Computed values

BO₃S₃Y₃ (P-1) by r2SCAN meta-GGA → single-crystal elastic constant C11 166 GPa, single-crystal elastic constant C12 62.7 GPa, single-crystal elastic constant C13 74.8 GPa, single-crystal elastic constant C22 178 GPa, single-crystal elastic constant C23 70.4 GPa, single-crystal elastic constant C33 166 GPa
MgNa₂O₂ (P2₁/c) by r2SCAN + spin-orbit coupling → SOC-induced valence-band spin splitting 0.00 meV, valence-band spin-splitting coefficient α 0.00 eV Å, energy separation of the spin-split conduction bands 0.00 meV, spin-splitting coefficient αCB 0.00 eV Å